When triclinic cadmium indium telluride [P1, no. 1] is calculated with DFT (r2SCAN), the cell volume (14 atoms) is 508.4 Å³.